Computed values

| Formula | Space group | System | Method | Remark | Result |
|---|---|---|---|---|---|
| calcium bismuth oxide (Ca3Bi2O) | Cmcm | - | r²SCAN+rVV10 | - | elastic modulus c44 20.2 GPa; elastic modulus c55 18.2 GPa; elastic modulus c66 25.5 GPa |
| Na2GeTeO6 | R-3 | - | PBEsol | - | hole effective mass (harmonic mean over directions) 2.449 mₑ; G_VRH 85.19 GPa; Hill-averaged Young's modulus 215.5 GPa; elastic stiffness c11 296.0 GPa; elastic stiffness c12 98.77 GPa |
| SrGe3S4 | Pm | - | r2SCAN | - | static dielectric constant κ 22.8 |
| ordered Hf2Sn0.5Ge0.5N | P-6m2 | - | r2SCAN | - | imaginary dielectric function ε2 (interband only) at 0.5 eV 57; imaginary dielectric function ε2 (interband only) at 0.75 eV 38; imaginary dielectric function ε2 (interband only) at 1 eV 31; imaginary dielectric function ε2 (interband only) at 1.25 eV 29; imaginary dielectric function ε2 (interband only) at 1.5 eV 19; imaginary dielectric function ε2 (interband only) at 2 eV 16 |
| La5Sb3Br | P63/mcm | - | r²SCAN+rVV10 | - | modulus of elasticity in shear 37.8 GPa; Young modulus 94.5 GPa; Poisson's ratio (μ) 0.25; theoretical density 6.96 g/cm³; K 62.7 GPa; universal anisotropy 0.05 |
| silver mercury gallium telluride (AgHg2GaTe4) | I-42m | - | r²SCAN+rVV10 | - | electric field gradient Vzz at Ag 3.72 ×10²¹ V/m²; asymmetry parameter η of the Ag EFG tensor 0.00; electric field gradient Vzz at Ga 0.39 ×10²¹ V/m²; asymmetry parameter η of the Ga EFG tensor 0.00; unsigned quadrupole coupling constant (QCC) of Ga 1.60 MHz; maximum gallium nuclear quadrupole resonance (NQR) frequency 0.800 MHz |
| Ac3Pa2N5S2 | I4/mmm | - | r²SCAN shifted to the HSE06 gap+SOC | - | theoretical absorption onset relative to the band gap 1.41 eV; absorption threshold for vertical transitions at α = 10 μm⁻¹ 3.95 eV; direct optical absorption coefficient α at λ = 589 nm 0.063 per μm; η_max of an ideal 0.5 μm thick solar cell (direct transitions only) 5.8 % |
| potassium lithium cerium chloride (K2LiCeCl6) | P21/c | - | r²SCAN+U | - | electron effective mass mn* (density of states) 30 mₑ; effective conduction band density of states (300 K) 4.1e+21 per cm³; energy distance to the next-lowest conduction band with the same spin orientation 0.00 eV; spin splitting between the conduction band edges 0.84 eV; hole DOS mass mdh 26 mₑ; effective density of states in the valence band at 300 K 3.4e+21 per cm³ |
| PdSbAs | Pmn21 | +1.6% biaxial strain in the (001) plane, other dimensions held | r2SCAN | without LO-TO splitting | ω_max(Γ) 212 cm^-1 |
| ordered W0.6Mo0.4S1.2Se0.8 | Cm | free-standing 2D crystal, 2 monolayers | r²SCAN+D3(BJ) | - | energy of cleavage 0.48 J m-2 |
| Fe2CoSb3 | P63/mmc | (10-11) surface | r2SCAN | - | surface energy per unit area 1.09 J m-2 |
| C4H10CdCl4F6N2 | C2/c | - | r²SCAN+rVV10 | - | elastic modulus c44 9.5 GPa; elastic modulus c55 10.1 GPa; elastic modulus c66 6.1 GPa; elastic modulus c15 3.8 GPa; elastic modulus c25 1.3 GPa; elastic modulus c35 1.8 GPa |
| Al5P2As2N | R3m | - | HSE06 | - | formation energy per atom -0.58 eV atom⁻¹ |
| lanthanum iron tin oxide (LaFeSnO5) | P212121 | - | r²SCAN+U+rVV10 | - | largest atom-resolved magnetic moment 3.96 μB; μ0M 0.00 T; E(lowest non-FM order) − E(FM) -89 meV per magnetic atom |
| La3AuGeSe7 | P63 | absolute temperature 600 K | r²SCAN+rVV10 | - | frequency ω at which the normalized cumulative κL reaches 50% 29 cm^-1; frequency ω at which the normalized cumulative κL reaches 90% 78 cm^-1 |
| P4/nmm BaHCl(001) on F-43m ZnTe(110), fit 2 | - | - | r²SCAN+rVV10 with HSE06 band edges | - | valence-band edge of BaHCl above that of ZnTe -1.07 eV; conduction-band edge of BaHCl above that of ZnTe 1.33 eV |
| Bi2TeS2 | R3m | temperature: 900, bands: hse06, carriers: holes, doping: 19 | perturbation theory (r²SCAN) | - | ion-clamped dielectric constant passed to AMSET 15.0 |
| BaLa2Co intermetallic | R3m | Ru_{Co}, site fraction 1/7 | HSE06 | - | density of electronic states g(E) within roughly 0.4 eV on either side of the Fermi level 0.828 states/eV per atom |
| AlInAs2 (001) [zincblende (100)]/CdSnAs2 (100) junction, coincidence cell 4 | - | - | r²SCAN+rVV10 with HSE06 band edges | not checked against measurements | valence-band edge of AlInAs2 above that of CdSnAs2 -0.33 eV; conduction-band edge of AlInAs2 above that of CdSnAs2 0.88 eV |
| Sb4(P2Se6)3 | P21/c | S_{Se}, Wyck. 4e, frac. coords 0.43 0.14 0.38, defect's lowest-energy growth limit | r²SCAN+rVV10 with HSE06 band edges | - | E_form at the VBM (q = 0) -0.02 eV |
| Ti4Co5In intermetallic | P4/mmm | - | r2SCAN | - | Bader partial charge averaged over Ti sites 1.34 e; Bader partial charge averaged over Co sites -1.11 e; Bader partial charge averaged over In sites 0.16 e |
| Nb4InC2O | P-6m2 | - | SevenNet-l3i5 (machine-learned potential) | without LO-TO splitting | ω_max(Γ) 621 cm^-1 |
| bilayer calcium ruthenate | Cmc21 | - | PBEsol+DMFT at 600 K, paramagnetic | - | m*/m_DFT from DMFT 3.51; γ per formula unit (DMFT) 116.2 mJ/(mol K²); largest DMFT instantaneous local moment m_inst along the spin quantisation axis 1.96 μB; maximum persistent local magnetic moment along one axis in the paramagnetic state (DMFT) 1.46 μB; PM-state E_gap (DMFT) 0.0 eV |
| MgAl2Se4 | R-3m | Li on Mg's site | r²SCAN+rVV10 with HSE06 band edges | further charges may be stable | number of unpaired electrons (q = 0) 1; number of unpaired electrons (q = -1) 0.00 |
| potassium scandium plutonium oxide (K4ScPu3O12) | I4/m | - | r²SCAN+U | - | onset of opposite-spin states below the top of the valence band 0.08 eV; CBM offset between the two spin channels 0.44 eV |
| ZrTi2Cu intermetallic | P4/mmm | - | r2SCAN | - | electric field gradient Vzz at Zr -6.46 ×10²¹ V/m²; asymmetry parameter η of the Zr EFG tensor 0.00; unsigned quadrupole coupling constant (QCC) of Zr 27.5 MHz; maximum zirconium nuclear quadrupole resonance (NQR) frequency 8.24 MHz; electric field gradient Vzz at Ti 1.16 ×10²¹ V/m²; asymmetry parameter η of the Ti EFG tensor 0.00 |
| CaZnSi2O6 clinopyroxene | - | Li_{Ca}, at the allowed chemical potentials that minimize its formation energy | r²SCAN with HSE06 band edges | further charges may be stable | E_form at the VBM (q = 0) 1.73 eV; E_form at the VBM (q = -1) 3.01 eV |
| CsRbBi3 intermetallic | Fmmm | with the lattice vectors of CsKBi3 | r2SCAN | - | density of electronic states g(E) within roughly 0.2 eV on either side of the Fermi level 0.201 states/eV per atom |
| lithium copper uranium telluride (Li2Cu2UTe4) | C2/m | - | r²SCAN+rVV10 | - | average Bader volume per Li atom 4.3 Å3; average Bader volume per Cu atom 15.3 Å3; average Bader volume per U atom 22.0 Å3; average Bader volume per Te atom 41.7 Å3 |
| CaNiSiGe2 | I4mm | (100) surface, 8.4 Å film | r2SCAN | - | work function Φ 4.19 eV |
| barium titanium tin oxide (Ba3TiSn2O9) | P-3m1 | - | r2SCAN | - | energy above hull (E_hull) 0.0 meV per atom; energy of cohesion 5.64 eV atom⁻¹; theoretical density 6.83 g/cm³; spin-orbit-corrected formation energy per atom -2.776 eV atom⁻¹ |
| FeBSe3 | Pmn21 | - | r²SCAN+rVV10 | - | magnetization M 0.00 μB/atom |